DFT results

crystal & symmetry & theory & result \\
\hline
InSn$_{2}$Se$_{3}$ & Immm, #71 & r2SCAN+rVV10 & number of electrons in occupied 5s states per In atom 1.5; DOS-weighted average of E − E$_{F}$ over occupied In 5s states -4.40 eV; number of electrons in occupied 5p states per In atom 1.4; number of electrons in occupied 5s states per Sn atom 1.9; DOS-weighted average of E − E$_{F}$ over occupied Sn 5s states -6.22 eV; number of electrons in occupied 5p states per Sn atom 1.8 \\
C10H10Cl2N2OS & P-1 & r2SCAN+rVV10 & number of electrons in occupied 2p states per N atom 3.6; occupied N 2p band center relative to the valence band maximum -6.40 eV; number of electrons in occupied 3p states per S atom 4.4; occupied S 3p band center relative to the valence band maximum -1.37 eV; number of electrons in occupied 3p states per Cl atom 5.1; occupied Cl 3p band center relative to the valence band maximum -2.89 eV \\
Ti3V2B6 & Cmmm & r2SCAN meta-GGA & number of electrons in occupied 3d states per Ti atom 2.9; DOS-weighted average of E − E$_{F}$ over occupied Ti 3d states -2.30 eV; number of electrons in occupied 3d states per V atom 3.9; DOS-weighted average of E − E$_{F}$ over occupied V 3d states -1.92 eV; number of electrons in occupied 2p states per B atom 2.6; DOS-weighted average of E − E$_{F}$ over occupied B 2p states -4.13 eV \\
LuAg$_{2}$ScO$_{4}$ & P-3m1, #164 & r2SCAN meta-GGA & number of electrons in occupied 4d states per Ag atom 9.7; occupied Ag 4d band center relative to the valence band maximum -2.72 eV; number of electrons in occupied 5d states per Lu atom 1.3; occupied Lu 5d band center relative to the valence band maximum -3.31 eV; number of electrons in occupied 4f states per Lu atom 14; occupied Lu 4f band center relative to the valence band maximum -2.02 eV \\